Computed values

When C7H8FNO2S in P21/c is calculated with r2SCAN+rVV10, the calculated least direct gap is 3.99 eV.
We ran HSE06 hybrid DFT on C10H4Br2N4S4 in P21/c and found that its calculated least direct gap is 1.92 eV and its calculated band gap with spin-orbit coupling is 1.92 eV.
When Pb4La2O7 in P-1 is calculated with HSE06 hybrid DFT, the calculated least direct gap is 3.48 eV, the calculated band gap with spin-orbit coupling is 3.33 eV, the density is 7.39 g/cm³ and the energy above competing phases is -31 meV/atom.
When LiLuScTaO6 in Pm is calculated with r2SCAN meta-GGA, the calculated least direct gap is 4.37 eV.
When C6H6Br2Cl2CuN4 in P21/c is calculated with HSE06 hybrid DFT, the calculated least direct gap is 3.02 eV.
We ran HSE06 hybrid DFT on K3TaS4 in Pnma and found that its calculated least direct gap is 3.73 eV, its calculated band gap with spin-orbit coupling is 3.71 eV and its calculated least direct gap with spin-orbit coupling is 3.71 eV.
We ran HSE06 hybrid DFT on rubidium germanium iodide in Pnma and found that its calculated least direct gap is 2.85 eV, its calculated band gap with spin-orbit coupling is 2.60 eV and its calculated least direct gap with spin-orbit coupling is 2.69 eV.
We ran HSE06 hybrid DFT on ordered Ba1.75Sr1.25WN4 in P21 and found that its calculated least direct gap is 3.24 eV, its calculated band gap with spin-orbit coupling is 3.22 eV and its calculated least direct gap with spin-orbit coupling is 3.24 eV.
We ran HSE06 hybrid DFT on Bi2TiO5 in Cmcm and found that its calculated least direct gap is 2.89 eV, its calculated band gap with spin-orbit coupling is 2.58 eV and its calculated least direct gap with spin-orbit coupling is 2.75 eV.
When ordered Ba0.2Sr0.8O in R-3m is calculated with r2SCANh, the calculated least direct gap is 4.05 eV, the calculated band gap with spin-orbit coupling is 4.00 eV, the density is 5.28 g/cm³ and the energy above competing phases is 15 meV/atom.
When Cs2PrErSe4 in P2/m is calculated with HSE06 hybrid DFT (remark: 4f levels left out), the calculated least direct gap is 2.53 eV.
When PoS2 in P-3m1 is calculated with HSE06+D3, the calculated least direct gap is 1.11 eV and the density is 6.18 g/cm³.
We ran HSE06 hybrid DFT on CoScF5 in C2/c and found that its calculated least direct gap is 5.35 eV.
We ran HSE06 hybrid DFT on KYb(NH2)4 in C2/c and found that its calculated least direct gap is 4.11 eV.
We ran r2SCAN meta-GGA on PdPtTeO6 in P-31c and found that its calculated least direct gap is 1.25 eV and its calculated band gap with spin-orbit coupling is 1.22 eV.
When C18H8N4O2 in C2/m is calculated with HSE06 hybrid DFT, the calculated least direct gap is 2.79 eV and the calculated band gap with spin-orbit coupling is 2.79 eV.
We ran HSE06 hybrid DFT on KNaCoCl4 in P21/m and found that its calculated least direct gap is 4.75 eV.
When C10H13NO3 in P-1 is calculated with HSE06 hybrid DFT, the calculated least direct gap is 3.40 eV and the calculated band gap with spin-orbit coupling is 3.40 eV.
When Han purple (BaCuSi2O6) in I4/mmm is calculated with HSE06 hybrid DFT, the calculated least direct gap is 4.34 eV.
We ran HSE06 hybrid DFT on ZnGa2SnP4 in P-42m and found that its calculated least direct gap is 1.63 eV and its calculated band gap with spin-orbit coupling is 1.50 eV.
We ran GW (G0W0 from r2SCAN) on spinel cobalt rhodite and found that its calculated least direct gap is 1.87 eV, its calculated band gap with spin-orbit coupling is 1.83 eV, its quasiparticle weight at valence top is 0.68 and its quasiparticle weight at conduction bottom is 0.72.
When cobalt(II) fluoride in Pbcn is calculated with r2SCAN+U, the calculated least direct gap is 3.88 eV.
We ran r2SCAN meta-GGA on Sr3YFeN4 in P21 and found that its calculated least direct gap is 0.25 eV.
We ran HSE06 hybrid DFT on GaAlS3 in Cm and found that its calculated least direct gap is 3.05 eV and its calculated band gap with spin-orbit coupling is 3.03 eV.